Ga5P3Te3 (Pmm2, #25) by r2SCAN+rVV10 => shear modulus 37.4 GPa, Young's modulus 92.7 GPa, Poisson ratio 0.24, density 5.08 g/cm³, hydrostatic bulk modulus 59.0 GPa, universal anisotropy index 0.59
Ta2WC2 (Pnma, #62) by DFT-r2SCAN => shear modulus 165 GPa, Young's modulus 421 GPa
Pt2TiO6 (Pbcn, #60) by DFT-r2SCAN => shear modulus 100 GPa, Young's modulus 264 GPa
FeB-type HfSi by DFT-r2SCAN => shear modulus 103 GPa, Young's modulus 255 GPa
Sc6Al2N (Fm-3m, #225) by DFT-r2SCAN => shear modulus 55 GPa, Young's modulus 134 GPa
CaRh2GeSi (I4mm, #107) by DFT-r2SCAN => shear modulus 73.4 GPa, Young's modulus 183 GPa, Poisson ratio 0.25, density 6.69 g/cm³, hydrostatic bulk modulus 119 GPa, universal anisotropy index 0.25
Li2NiOsIr4 (Pmm2, #25) by DFT-r2SCAN => shear modulus 102 GPa, Young's modulus 268 GPa
CaV2O6 (C2/m) by DFT-r2SCAN => shear modulus 43 GPa, Young's modulus 106 GPa